First-principles data

crystal	symmetry	system	functional	remark	result
tetragonal yttrium copper aluminum silicide (Y2Cu4AlSi3)	No. 115	-	DFT (r2SCAN)	-	electric field gradient (EFG) Vzz at yttrium nuclei 4.25 ×10²¹ V/m²; EFG asymmetry (Y) 0.62; electric field gradient (EFG) Vzz at aluminum nuclei -2.46 ×10²¹ V/m²; EFG asymmetry (Al) 0.00; Al quadrupolar coupling constant CQ (absolute value) 8.72 MHz; highest nuclear quadrupole resonance frequency of aluminum 2.61 MHz
monoclinic Eu2O2Br	No. 12	-	DFT (r2SCAN)	-	electric field gradient (EFG) Vzz at bromine nuclei 2.01 ×10²¹ V/m²; EFG asymmetry (Br) 0.36; Br quadrupolar coupling constant CQ (absolute value) 15.0 MHz; highest nuclear quadrupole resonance frequency of bromine 7.67 MHz
tetragonal W-Pt-Cu compound WPtCu	No. 129	-	DFT (r2SCAN)	-	Re εr at 633 nm wavelength -2.4; imaginary part of the dielectric function at 633 nm 35
amorphous SrTiO3	-	-	DFT (r2SCAN)	a learned potential made the glass	static dielectric constant 15.33; high-frequency dielectric constant 3.77
tetragonal manganese aluminum silicide (MnAlSi)	No. 107	-	DFT (r2SCAN)	signs depend on the cell's orientation	second-order NLO tensor element d33 76.6 pm/V; second-order NLO tensor element d31 -7.09 pm/V
tetragonal rubidium indium telluride (RbInTe2)	No. 140	-	Boltzmann equation in the hybrid HSE06	-	off-diagonal share of the lattice thermal conductivity at 300 K in an HSE06 BTE calculation 7.75 %; HSE06 Boltzmann-transport lattice thermal conductivity anisotropy (highest/lowest direction) at 300 K 3.87; HSE06-BTE phonon thermal conductivity at 300 K, minimised over all directions 0.48 W/m·K; average fractional linewidth Γ/ω at T = 300 K from the HSE06 phonon BTE 2.95 %; direction-averaged lattice thermal conductivity κ_lat at 300 K from the HSE06 phonon BTE 0.95 W/m·K; average lattice thermal conductivity at 300 K for a grain size of 20 nm (HSE06) 0.612 W/m·K
Ag3PO4(100)/MgO(100) junction	-	-	r2SCAN+rVV10	-	work per unit area to separate the interface into two free surfaces 0.92 J m⁻²; d_min (film–substrate) 2.09 Å; interfacial dipole shift 0.68 eV
Rb3LiCr2Br9	P-3m1	-	r2SCAN+U+rVV10	-	calculated minimum direct band gap 0.25 eV
trigonal Mg3Si2O5(OH)4	No. 157	-	DFT (r2SCAN)	signs depend on the cell's orientation	second-order NLO tensor element d33 -0.96 pm/V; second-order NLO tensor element d11 -0.19 pm/V; second-order NLO tensor element d31 -0.04 pm/V
tetradymite (Bi2Te2S)	R-3m	-1% uniaxial strain along [11-20]	rVV10	-	lowest zone-center optical phonon frequency (negative if imaginary) 35.35 cm^-1
hexagonal Nb2SiC	No. 194	-	DFT (r2SCAN)	-	formation enthalpy -0.61 eV atom⁻¹
C8H12O5	P-1	-	hybrid DFT (HSE06)	-	calculated band gap 4.43 eV